Ba₂Sr₆In (No. 6)
functional: r2SCAN
energy above hull: 45 meV/atom
cohesive energy: 2.03 eV/atom
states at Fermi level: 0.53 per eV per atom
unenhanced Sommerfeld coefficient: 11.25 mJ/(mol K²)
density: 3.06 g/cm³